Calculated properties

* Cd(C4H4N2)(SCN)2 (space group C2/m, #12): DD-RSH-CAM with spin-orbit coupling theoretical energy by which the lowest direct gap exceeds the band gap with the DD-RSH-CAM functional 0.17 eV
* Ba2Sr3(BO3)3Br (space group C2221, #20): DD-RSH-CAM with spin-orbit coupling theoretical energy by which the lowest direct gap exceeds the band gap with the DD-RSH-CAM functional 0.10 eV
* Ag2BeGeSe4 (space group I-4): DD-RSH-CAM with spin-orbit coupling theoretical energy by which the lowest direct gap exceeds the band gap with the DD-RSH-CAM functional 0.01 eV
* gamma-barium pentafluoroaluminate: DD-RSH-CAM with spin-orbit coupling theoretical energy by which the lowest direct gap exceeds the band gap with the DD-RSH-CAM functional 0.00 eV
* Sr2PaP3 (space group C2/c, #15): DD-RSH-CAM with spin-orbit coupling theoretical energy by which the lowest direct gap exceeds the band gap with the DD-RSH-CAM functional 0.21 eV
* trigonal selenium: DD-RSH-CAM with spin-orbit coupling theoretical energy by which the lowest direct gap exceeds the band gap with the DD-RSH-CAM functional 0.10 eV